| Compound | Symmetry | Theory | Result |
|---|---|---|---|
| FeB-type HfSi | Pnma, orthorhombic | BLYP | volume of the unit cell 142.6 Å³; number of formula units Z 4 |
| MgLaScO₄ | I4mm, tetragonal | SevenNet-l3i5 (machine-learned potential) | volume of the unit cell 176.5 Å³; number of atoms in the cell 14; volume per atom 12.61 Å³ |
| Sr₂SnTiO₆ | Fm3̄m, cubic | DFT-PBEsol | volume of the unit cell 504.5 Å³; number of atoms in the cell 40 |
| NaTbCl₄ | P1̄, triclinic | r2SCAN+rVV10 | volume of the unit cell 293.8 Å³; number of atoms in the cell 12; volume per atom 24.48 Å³ |
| ordered HgS₀.₅Se₀.₅ | P3m1, trigonal | DFT-PBEsol | volume of the unit cell 109.0 Å³; number of atoms in the cell 4 |
| Al₃P₂As | Imm2, orthorhombic | DFT-r2SCAN | volume of the unit cell (Z = 2) 254.9 Å³ |
| Ir4Pd5 | I4/mmm | DFT-PBEsol | volume of the unit cell 256.4 Å³; number of formula units Z 2; volume per atom 14.25 Å³ |
| La₇PmBi₇IO₃₂ | P1, triclinic | DFT-r2SCAN | volume of the unit cell (Z = 1) 709.9 Å³; volume per atom 14.79 Å³ |